Simulation summary

When Sr2FeOsO6 (I4/mmm) is calculated with PBE+U, the M_tot per f.u. is 0.00 Bohr magnetons. When hafnium vanadium carbide (Hf2V2C3) (C2/m, monoclinic) is calculated with DFT (r2SCAN), the net magnetic moment is 0.00 μB per formula unit. We ran DFT (r2SCAN) on titanium vanadium silicide (Ti4VSi3) (I4/mcm, tetragonal) and found that its net moment per formula unit is 0.00 μB. We ran r2SCAN+U on strontium zinc vanadium oxide (SrZnV2O7) (P21/c, monoclinic) and found that its net moment per formula unit is 0.00 μB. When KBeCl3 (R3m) is calculated with hybrid DFT (HSE06), the magnetic moment per formula unit is 0.00 μB. We ran DFT (r2SCAN) on titanium aluminum silicide (TiAl2Si) (I4/mmm, tetragonal) and found that its magnetic moment is 0.00 μB/formula unit. We ran DFT (r2SCAN) on CeRuSiH (P4/nmm, tetragonal) and found that its total moment μ_tot is 0.00 μB per formula unit. When lanthanum indium boride (La3InB) (Pm-3m, cubic) is calculated with DFT (r2SCAN), the total spin moment is 0.00 μB/formula unit. We ran DFT (r2SCAN) on LiCa2Mg2AlN4 (C2/m) and found that its magnetic moment per formula unit is 0.00 μB. When 2H-WS2 (P63/mmc) is calculated with rev-vdW-DF2, the total magnetic moment is 0.00 μB per formula unit. When strontium cobalt niobium nitride (Sr3CoNbN4) (Pnna, orthorhombic) is calculated with DFT (r2SCAN) (remark: the magnetic order is undecided), the magnetic moment is 0.00 μB/formula unit. When PdN2O2F4 (Cmce) is calculated with DFT (r2SCAN), the net magnetic moment is 0.00 μB per formula unit. We ran r2SCAN+rVV10 on Ba4As3 (I-43d) and found that its magnetic moment is 0.34 μB/formula unit. We ran DFT (r2SCAN) on Mg2Ni9Ga6Al2 intermetallic (R-3m, rhombohedral) and found that its magnetic moment per formula unit is 0.00 μB. When iron metagermanate (FeGeO3) (Pmma, orthorhombic) is calculated with r2SCAN+rVV10 (remark: other calculations of this phase find no net moment), the total moment μ_tot is 4.02 μB per formula unit. We ran DFT (PBEsol) on Ti4O (Cmce) and found that its M_tot per f.u. is 0.00 Bohr magnetons.